Computed values

r2SCAN+rVV10 predicts that Bi8Ge7NbTe20 (space group Cm) has a unit cell volume (72 atoms) of 2246 Å³. rev-vdW-DF2 predicts that MnPTe₃ (space group #5) has a unit cell volume of 523.4 Å³, a number of formula units Z of 4 and a volume per atom of 26.17 Å³. MACE-MPA-0 (machine-learned potential) gives Ba₂Se₃S (space group #1) a unit cell volume of 200.6 Å³ and a number of formula units Z of 1. r2SCAN meta-GGA predicts that ScGaAl₂O₆ (space group #146) has a unit cell volume (hexagonal axes) of 283.2 Å³, a number of formula units Z of 3 and a volume per atom of 9.440 Å³. r2SCAN meta-GGA predicts that LiTaF₆ (lithium hexafluorotantalate) (space group #148) has a unit cell volume (hexagonal axes, 24 atoms) of 319.9 Å³. r2SCAN meta-GGA gives Ho₂InGe₂ (space group #127) a unit cell volume (Z = 2) of 222.3 Å³. r2SCAN meta-GGA gives UFe4Si4 (space group I4/m) (remark: not the ground state; doubtful) a unit cell volume of 258.8 Å³ and a number of formula units Z of 2. r2SCAN+rVV10 predicts that antiperovskite Sr3SbN (space group Pm-3m) has a unit cell volume (Z = 1) of 137.6 Å³. DFT (PBEsol) gives GeSi₁₁ (space group #25) a unit cell volume of 243.2 Å³ and a number of atoms in the cell of 12. MS1 predicts that PbSnS₂ (space group #166) has a unit cell volume (hexagonal axes, 12 atoms) of 308.8 Å³. AM05 gives Zr5MoN6 (space group P-6m2) a unit cell volume (12 atoms) of 137.2 Å³ and a volume per atom of 11.43 Å³. GAM gives ordered TaAs₁.₂₅P₀.₇₅ (space group #1) a unit cell volume of 200.0 Å³ and a number of atoms in the cell of 12. PET-OMAD-S (machine-learned potential) gives Sc6Zn2HgAl3 (space group Cmmm) a unit cell volume (Z = 2) of 454.5 Å³ and a volume per atom of 18.94 Å³. DFT (PBEsol) predicts that SrPbH₆ (space group #148) has a unit cell volume (hexagonal axes) of 272.7 Å³, a number of atoms in the cell of 24 and a volume per atom of 11.36 Å³. DFT (PBEsol) gives Hf₂TiSiC₄ (space group #156) a unit cell volume of 109.5 Å³, a number of formula units Z of 1 and a volume per atom of 13.68 Å³. r2SCAN meta-GGA predicts that HfTi₂Sb (space group #131) has a unit cell volume of 153.9 Å³, a number of formula units Z of 2 and a volume per atom of 19.24 Å³.